Computed values

K2LaNpO6 in Fm-3m, #225 / DFT-r2SCAN / electron density of states mass 49 m_e / effective density of conduction states at 300 K 8.5e+21 per cm³ / distance to the next conduction band 0.83 eV / hole mass 1.7 m_e / hole density of states mass 6.0 m_e / effective density of valence states at 300 K 3.7e+20 per cm³